Q: What does r2SCAN meta-GGA give for ScMn6GaGe5 in P-6m2?
A: The unit cell volume (Z = 1) is 186.0 Å³ and the volume per atom is 14.31 Å³.

Task: estimate the r2SCAN+rVV10 result for Rb9Mn2Se4Cl5 in I4/mmm.
Answer: unit cell volume 1389 Å³ and number of atoms in the cell 40

Task: estimate the r2SCAN+SOC result for Ta2VC2Si in I4mm.
Answer: unit cell volume (Z = 2) 158.3 Å³

Q: What does MS-PBEl give for ZrNiAs in P63/mmc?
A: The unit cell volume (Z = 2) is 95.42 Å³.

Task: estimate the WC result for simple cubic Bi.
Answer: volume of the unit cell (1 atom) 33.76 Å³

Task: estimate the DFT (PBEsol) result for Ta2Mo2AgCu3 in P4mm.
Answer: cell volume (8 atoms) 119.2 Å³

Task: estimate the r2SCAN meta-GGA result for hexagonal PuH3 in P63/mmc.
Answer: cell volume (Z = 2) 82.88 Å³

Q: What does r2SCAN meta-GGA give for Ti2Nb3Al in P-3m1?
A: The volume of the unit cell (6 atoms) is 102.5 Å³.

Task: estimate the vdW-DF2 result for defect chalcopyrite MnGa2Se4.
Answer: cell volume V 386.6 Å³ and number of atoms in the cell 14

Q: What does DFT (PBEsol) give for MnCo5 in P4/mmm (remark: doubtful)?
A: The unit cell volume (Z = 1) is 61.60 Å³.

Q: What does r2SCAN meta-GGA give for Y2ZnSe4 in P63mc?
A: The unit cell volume is 759.1 Å³ and the number of atoms in the cell is 28.

Task: estimate the DFT (PBEsol) result for Cu4ZnHgGe2S2Se6 in Cm.
Answer: cell volume V 681.0 Å³ and number of formula units Z 2

Q: What does PET-MAD-S 1.6 (machine-learned potential) give for SrPd2Sb2 in P4/nmm?
A: The cell volume (10 atoms) is 234.2 Å³.

Q: What does r2SCAN meta-GGA give for FeAs2 in I4/mcm?
A: The conventional cell volume (Z = 4) is 190.8 Å³.

Task: estimate the vdW-DF-cx result for Hf2TiSe6 in P-3m1.
Answer: volume of the conventional unit cell 213.0 Å³, number of formula units Z 1 and volume per atom 23.66 Å³

Q: What does r2SCAN meta-GGA give for RbNaMg2Sb2 in P4mm?
A: The cell volume V (6 atoms) is 192.8 Å³ and the volume per atom is 32.13 Å³.

Task: estimate the MACE-MPA-0 (machine-learned potential) result for HfTaSi in P4/mbm.
Answer: conventional cell volume 208.1 Å³ and number of atoms in the cell 12

Q: What does SevenNet-l3i5 (machine-learned potential) give for YTaO4 in Pmn21?
A: The unit cell volume is 160.0 Å³, the number of atoms in the cell is 12 and the volume per atom is 13.33 Å³.

Q: What does r2SCAN meta-GGA give for Mg2Ag8Sb in C2/m?
A: The unit cell volume is 400.8 Å³, the number of formula units Z is 2 and the volume per atom is 18.22 Å³.

Task: estimate the PET-OMAD-S+D3(BJ) (machine-learned potential) result for AgAl5Se8 in P-42m.
Answer: cell volume (Z = 1) 321.1 Å³

Task: estimate the PET-OMat-S (machine-learned potential) result for MoGe2C3 in P3m1.
Answer: conventional cell volume 74.91 Å³ and number of formula units Z 1

Q: What does r2SCAN meta-GGA give for Rh6CuAg7 in Amm2?
A: The unit cell volume (Z = 2) is 430.0 Å³.

Q: What does DFT (PBEsol) give for SrGaAlTeSe3 in Aem2?
A: The volume of the conventional unit cell is 771.3 Å³ and the number of formula units Z is 4.

Task: estimate the r2SCAN+D3(BJ) result for ZnSnO2 in I4mm.
Answer: volume of the unit cell 125.3 Å³ and number of atoms in the cell 8

Task: estimate the SevenNet-l3i5+D3(BJ) (machine-learned potential) result for Pb2HfTiO6 in P4mm.
Answer: cell volume V 135.3 Å³ and number of formula units Z 1

Task: estimate the r2SCAN meta-GGA result for KBa6Nb3O13 in P4mm.
Answer: conventional cell volume 376.7 Å³ and number of atoms in the cell 23

Q: What does DFT (PBEsol) give for SiC in Ama2?
A: The volume of the conventional unit cell (Z = 8) is 177.8 Å³.

Task: estimate the DFT (PBEsol) result for CdZnSiO4 in Imma.
Answer: cell volume V (28 atoms) 300.5 Å³ and volume per atom 10.73 Å³

Task: estimate the PET-MAD-S 1.6 (machine-learned potential) result for TaNbVN3 in P3m1.
Answer: cell volume (6 atoms) 60.81 Å³

Task: estimate the PBE+U result for Zn2Ta2VO8 in C2/c.
Answer: volume of the unit cell (Z = 4) 618.3 Å³

Task: estimate the r2SCAN meta-GGA result for V4MnGa in P4/mmm.
Answer: unit cell volume 83.10 Å³ and number of formula units Z 1

Q: What does DFT-LDA give for RuIn2 in Fddd?
A: The unit cell volume is 417.7 Å³, the number of atoms in the cell is 24 and the volume per atom is 17.40 Å³.